Calculated properties

Crystal	Space group	Theory	Remark	Result
SiGe	P4₃22	Tersoff (force field)	-	unit cell volume 170.2 Å³; number of formula units Z 4
HfFe₂	Fd3̄m	PET-OMat-S (machine-learned potential)	-	unit cell volume 335.1 Å³; number of atoms in the cell 24; volume per atom 13.96 Å³
RuAl₁₅C₈	P3m1	r2SCAN meta-GGA	-	unit cell volume 312.2 Å³; number of atoms in the cell 24
Ti₄Co₅Cu	P4/mmm	r2SCAN meta-GGA	-	unit cell volume (Z = 1) 123.9 Å³
Ni3CuPt2	C2/m	HSE06 hybrid DFT	-	unit cell volume 157.3 Å³; number of formula units Z 2
Sc₂PbZrO₆	R3	SevenNet-l3i5+D3(BJ) (machine-learned potential)	-	unit cell volume (hexagonal axes, Z = 3) 395.9 Å³
VIr	Pmma	HSE06 hybrid DFT	-	unit cell volume (Z = 2) 54.12 Å³
Tl₂AsBi	I4̄2d	MACE-MPA-0 (machine-learned potential)	-	unit cell volume 581.3 Å³; number of formula units Z 4
ordered In₀.₇₅Ga₀.₂₅P	P4̄3m	DFT (PBE)	-	unit cell volume 199.6 Å³; number of atoms in the cell 8; volume per atom 24.95 Å³
B2 CoZr	Pm-3m	DFT-LDA	not the ground state	unit cell volume (Z = 1) 29.92 Å³
Pd₂PtZn₆	C2/c	r2SCAN meta-GGA	-	unit cell volume (Z = 4) 505.1 Å³; volume per atom 14.03 Å³
Cs₂TiF₄Cl₂	C2/m	HISS	-	unit cell volume 492.8 Å³; number of formula units Z 2; volume per atom 27.38 Å³
Sr3AlGaAs4	Cm	DFT (PBEsol)	-	unit cell volume (18 atoms) 464.0 Å³
In₅P₃Sb₂	Cm	r2SCAN+rVV10	-	unit cell volume 577.5 Å³; number of formula units Z 2
Hf₇TaO₁₆	P1	r2SCAN meta-GGA	-	unit cell volume 265.4 Å³; number of atoms in the cell 24
CdZn2Te3	P31m	r2SCAN+D3(BJ)	-	unit cell volume 361.6 Å³; number of atoms in the cell 12
MgBeSe₂	I4̄2d	r2SCANh	-	unit cell volume (Z = 4) 341.1 Å³
AlS	R-3m	HSE06+D3(BJ)	-	unit cell volume (hexagonal axes) 250.5 Å³; number of atoms in the cell 12
PtAl₃	P6₃/mmc	rSCAN	-	unit cell volume (Z = 2) 125.9 Å³; volume per atom 15.74 Å³
ordered ZnS₀.₅Se₀.₅	R3m	PET-OMAD-S (machine-learned potential)	-	unit cell volume (hexagonal axes, 12 atoms) 249.0 Å³
YTaO₄	Cmmm	WC	-	unit cell volume (12 atoms) 157.6 Å³; volume per atom 13.13 Å³
Cs₂CdO₂	Pbcn	r2SCAN meta-GGA	-	unit cell volume 480.4 Å³; number of atoms in the cell 20
Li7CuAl8O16	R-3m	HSE06 hybrid DFT	-	unit cell volume (hexagonal axes) 773.8 Å³; number of atoms in the cell 96
α-PbO2-type GeO₂	Pbcn	MACE-MPA-0+D3(BJ) (machine-learned potential)	-	unit cell volume 112.8 Å³; number of formula units Z 4